Computed values

YIn3S6 in #11; r²SCAN; hole mass (along b) 0.98 m_e; hole mass (at 9° from c) 1.1 m_e; hole mass (at 9° from the normal to the bc plane) 6.8 m_e
Cd2PdO4 in #55; r²SCAN; theoretical band gap 0.95 eV
Hf5Mn4Fe in #123; r²SCAN (remark: doubtful); volume 17.6 Å³ per atom
Zn2AlO2N in Cmc21; DD-r²SCANH with spin-orbit coupling; excess of the least direct gap over the band gap by DD-r2SCANH 0.00 eV
Sr2FeTaO6 in P4/mmm, +3% biaxial strain in the (001) plane; PBEsol+DMFT; largest lasting moment of a d shell in the paramagnet 4.652 μB; largest instantaneous moment of a d shell 4.684 μB
RbLuO2 in #166, temperature: 300 K; r²SCAN; lattice thermal conductivity within one 100 nm grain (a) 8.4 W/(m K); lattice thermal conductivity within one 100 nm grain (b) 8.4 W/(m K); lattice thermal conductivity within one 100 nm grain (c) 3.6 W/(m K)
CrCm6Ge2S14 in #1; r²SCAN; energy above hull 0.0 meV/atom; cohesive energy 4.97 eV/atom; density 7.00 g/cm³; net moment 0.00 μB per formula unit; formation energy with spin-orbit coupling -1.676 eV/atom
LiGdCu2F8 in I222; r²SCAN; formation energy -2.90 eV per atom
BiOs2O6 in #15; r²SCAN; sizes of spin moments (with spin-orbit coupling, Os) 0.04 μB
Sr2MgTeO6 in C2/m, Te vacancy; r²SCAN with HSE06 band edges; transition level above valence band (-5/-6) 3.68 eV; transition level below conduction band (-5/-6) 0.90 eV
BaCu2(PO4)2 in #2; r²SCAN+U; volume 14.0 Å³ per atom
SrCaLu4O8 in Amm2; MS-PBEl (remark: doubtful: it includes the strain energy of another functional's geometry); formation energy -3.27 eV per atom